Simulation summary

RPA@PBEsol predicts that tetragonal MnPtAg (I4mm) (remark: doubtful: it includes the strain energy of another functional's geometry) has an E$_{f}$ of -0.19 eV per atom. MGGAC gives trigonal BaSi$_{2}$ (P$\bar{3}$m1) a near-Fermi-level density of states (DOS, window half-width ≈ 0.2 eV) of 0.233 states/eV per atom and a ⟨v$_{F}$⟩ of 5.846 10⁵ m/s. r2SCAN gives tetragonal Mg$_{4}$Sb$_{2}$N (I4/mmm) (constrained to the Mg$_{4}$Bi$_{2}$N lattice) a near-Fermi-level density of states (DOS, window half-width ≈ 0.2 eV) of 0.412 states/eV per atom, a Voigt–Reuss–Hill shear modulus of 23.08 GPa, a VRH-averaged elastic modulus E of 60.60 GPa, a second-order elastic constant C$_{11}$ of 80.89 GPa, a second-order elastic constant C$_{12}$ of 50.53 GPa and a second-order elastic constant C$_{13}$ of 33.90 GPa. r2SCAN+rVV10 predicts that BaAtF (P4/nmm) has a convex hull distance ΔE$_{hull}$ of 0.0 meV/atom, a ρ of 6.72 g/cm³ and a heat of formation with spin-orbit effects included of -3.016 eV per atom. r2SCAN gives amorphous Ta74Hf26 oxide (remark: a learned potential made the glass) a static dielectric constant of 20.215. r2SCAN predicts that rhombohedral YZn$_{3}$InO$_{6}$ (R3m) (constrained to the ScZn$_{3}$InO$_{6}$ lattice) has an average nearest-neighbor distance of 1.982 angstrom and a mean distance d$_{avg}$ of the 5 nearest atoms from the Y site of 2.105 angstrom. r2SCAN+rVV10 gives cubic Mo(110) on top of tetragonal NbO$_{2}$(100) (remark: this method failed a lab check: work of separation) a work of separation W$_{sep}$ of 2.23 J/m². r2SCAN predicts that Ca3Al2N4 (C2/c) has a C$_{11}$ of 215 GPa, a C$_{12}$ of 80.7 GPa, a C$_{13}$ of 78.2 GPa, a C$_{22}$ of 222 GPa, a C$_{23}$ of 67.8 GPa and a C$_{33}$ of 200 GPa.